First-principles data

1. ScMoSbO6 in Pbca, orthorhombic: r2SCAN+rVV10 total magnetic moment per atom 0.00 μB/atom
2. hexagonal MnCoGe in P63/mmc, +3% uniaxial strain along [11-20], other dimensions held: DFT (PBEsol) total magnetic moment per atom 0.96 μB/atom; vs measured: unstrained MnCoGe (Ni2In type, P63/mmc): saturation moment per atom 0.92 μB
3. AuCrS4 in P2/m, monoclinic: r2SCAN meta-GGA total magnetic moment per atom 0.00 μB/atom
4. C24H32CoN10O10 in P-1, triclinic: r2SCAN+rVV10 total magnetic moment per atom 0.04 μB/atom